Computed values

crystal	space group	functional	remark	result
La₃Rh₂In₃	C2/m, No. 12	r2SCAN	metallic, and in good metals electrons carry most of the heat	electronic thermal conductivity by Wiedemann Franz at 300 K 11 W/(m K); bulk over shear modulus 2.05; longitudinal sound speed 3.74 km/s; transverse sound speed 2.03 km/s; mean sound speed 2.27 km/s; Debye temperature 228 K; minimum lattice thermal conductivity 0.49 W/(m K)
MnAu₄	I4/m, No. 87	r2SCAN	metallic, and in good metals electrons carry most of the heat	electronic thermal conductivity by Wiedemann Franz at 300 K (PBEsol) 180 W/(m K); bulk over shear modulus 4.42; longitudinal sound speed 3.35 km/s; transverse sound speed 1.40 km/s; mean sound speed 1.58 km/s; Debye temperature 183 K; minimum lattice thermal conductivity 0.52 W/(m K)
ZrTa₃C₄	I4/mmm, No. 139	r2SCAN	metallic, and in good metals electrons carry most of the heat	electronic thermal conductivity by Wiedemann Franz at 300 K (PBEsol) 43 W/(m K); bulk over shear modulus 1.42; longitudinal sound speed 7.02 km/s; transverse sound speed 4.23 km/s; mean sound speed 4.68 km/s; Debye temperature 617 K; minimum lattice thermal conductivity 1.7 W/(m K)
Y₄As₃S	I4/mmm, No. 139	r2SCAN	metallic, and in good metals electrons carry most of the heat	electronic thermal conductivity by Wiedemann Franz at 300 K 40 W/(m K); bulk over shear modulus 1.43; longitudinal sound speed 5.58 km/s; transverse sound speed 3.35 km/s; mean sound speed 3.71 km/s; Debye temperature 384 K; minimum lattice thermal conductivity 0.83 W/(m K)
Nb3WMo4	P4/mmm	r2SCAN	metallic, and in good metals electrons carry most of the heat	electronic thermal conductivity by Wiedemann Franz at 300 K 150 W/(m K); bulk over shear modulus 2.54; longitudinal sound speed 5.87 km/s; transverse sound speed 2.98 km/s; mean sound speed 3.34 km/s; Debye temperature 391 K; minimum lattice thermal conductivity 1.0 W/(m K)
Lu5In3O	I4/mcm	r2SCAN	metallic, and in good metals electrons carry most of the heat	electronic thermal conductivity by Wiedemann Franz at 300 K 13 W/(m K); bulk over shear modulus 1.38; longitudinal sound speed 3.84 km/s; transverse sound speed 2.33 km/s; mean sound speed 2.57 km/s; Debye temperature 265 K; minimum lattice thermal conductivity 0.57 W/(m K)
TmRuGa₃	Pm3̄m, No. 221	r2SCAN	metallic, and in good metals electrons carry most of the heat	electronic thermal conductivity by Wiedemann Franz at 300 K 23 W/(m K); bulk over shear modulus 1.92; longitudinal sound speed 4.76 km/s; transverse sound speed 2.64 km/s; mean sound speed 2.94 km/s; Debye temperature 341 K; minimum lattice thermal conductivity 0.85 W/(m K)
CaNi₂B₂	C2/c, No. 15	r2SCAN	metallic, and in good metals electrons carry most of the heat	electronic thermal conductivity by Wiedemann Franz at 300 K 24 W/(m K); bulk over shear modulus 2.03; longitudinal sound speed 6.94 km/s; transverse sound speed 3.78 km/s; mean sound speed 4.22 km/s; Debye temperature 547 K; minimum lattice thermal conductivity 1.5 W/(m K)